Computed values

crystal & symmetry & method & remark & total magnetic moment [μB per formula unit] \\
\hline
TiMoCo$_{3}$Pt$_{3}$ & P-4m2 & r²SCAN & another spin order may be lower & 4.04 \\